First-principles data

the RPA on formation and cohesion (on r²SCAN's orbitals) predicts that Sr3PbSe4 [I4/mmm] has an atomisation energy per atom within the random phase approximation (RPA) of 4.07 eV/atom and a RPA-calculated E_form of -1.94 eV/atom.

the RPA on formation and cohesion (on r²SCAN's orbitals) gives NaBa2Al2H11 [I4/mmm] an atomisation energy per atom within the random phase approximation (RPA) of 2.68 eV/atom and a RPA-calculated E_form of -0.39 eV/atom.

the RPA on formation and cohesion (on r²SCAN's orbitals) gives NaYS2 [R-3m] an atomisation energy per atom within the random phase approximation (RPA) of 4.87 eV/atom and a RPA-calculated E_form of -2.179 eV/atom.